r²SCAN run on BaC8 (space group P6/mmm) finished: total spin moment = 0.00 μB/formula unit
r²SCAN run on Sc4TiN5 (space group I4/mmm) finished: total spin moment = 0.00 μB/formula unit